Compound  Space group  System  Method  Remark  Result
Tl2Pt2O7 pyrochlore  -  -  DFT-r2SCAN  -  ρ 11.43 g/cm³; ΔE vs. competing phases -155 meV atom⁻¹; E_coh 4.04 eV atom⁻¹
MnNb35N18  P1, triclinic  -  DFT-r2SCAN  -  ρ 8.16 g/cm³; ΔE vs. competing phases 19 meV atom⁻¹; E_coh 6.85 eV atom⁻¹
amorphous Fe0.46Ni0.38Hf0.16  -  -  DFT-r2SCAN  a learned potential made the glass  mass density 9.854 g/cm³; formation energy per atom -0.073 eV atom⁻¹
Sc2TeSeH2  P-6m2  -  DFT-r2SCAN  -  ρ 5.411 g/cm³; average nearest-neighbor distance 2.379 Å; lattice parameter a 3.696 Å; unit cell dimension c 7.742 Å; average distance from the Sc site to its 3 nearest neighbors 2.134 Å
Cu2ZnO4  I41/a, tetragonal  -  r²SCAN+U  -  ρ 6.30 g/cm³; ΔE vs. competing phases 115 meV atom⁻¹
Ca2NiAg  Cmcm, orthorhombic  -  DFT-r2SCAN  -  ρ 4.20 g/cm³; ΔE vs. competing phases 82 meV atom⁻¹; E_coh 3.05 eV atom⁻¹; electronic DOS g(E_F) 0.63 per eV per atom
ordered Ba0.5Ca0.5N2  C2/m, monoclinic  -  DFT-r2SCAN  -  ρ 4.13 g/cm³; ΔE vs. competing phases 33 meV atom⁻¹; E_coh 4.51 eV atom⁻¹; electronic DOS g(E_F) 0.06 per eV per atom
MoCo8  I4/mmm, tetragonal  -  DFT-PBEsol  -  ρ 9.751 g/cm³; average nearest-neighbor distance 2.426 Å; lattice parameter a 7.434 Å; unit cell dimension c 3.497 Å; average distance from the Mo site to its 12 nearest neighbors 2.507 Å
Fe3Co9Si4  Pm-3m  -  DFT-r2SCAN  -  ρ 7.77 g/cm³; ΔE vs. competing phases -5 meV atom⁻¹; E_coh 5.08 eV atom⁻¹; electronic DOS g(E_F) 0.18 per eV per atom
Ba2Pt3ZnGa4  P-4m2, tetragonal  -  DFT-r2SCAN  -  ρ 9.42 g/cm³
InAl2N3  Cmc21, orthorhombic  -  r²SCAN+rVV10  -  ρ 4.94 g/cm³; ΔE vs. competing phases 5 meV atom⁻¹; E_coh 5.25 eV atom⁻¹
Ba3O(CO4)  I4/mcm, tetragonal  -  DFT-r2SCAN  -  ρ 6.04 g/cm³
Ge2SiN4  Fd-3m  -1.5% biaxial strain in the (001) plane  DFT-PBEsol  -  ρ 5.901 g/cm³; average nearest-neighbor distance 1.838 Å; shortest N–neighbor distance in the first coordination shell 1.786 Å; largest N–ligand distance in the first coordination shell 2.003 Å; lattice strain Δd/d_0 of the (001) planes 1.173 %
LiGe2Br5  Imm2, orthorhombic  -  r²SCAN+rVV10  -  ρ 4.13 g/cm³; ΔE vs. competing phases 13 meV atom⁻¹; E_coh 2.97 eV atom⁻¹
Cu6B12O25  P1, triclinic  -  r²SCAN+U  -  ρ 3.98 g/cm³; ΔE vs. competing phases 62 meV atom⁻¹
amorphous Se0.64Ge0.19As0.17  -  -  r²SCAN+rVV10  a learned potential made the glass  mass density 4.16 g/cm³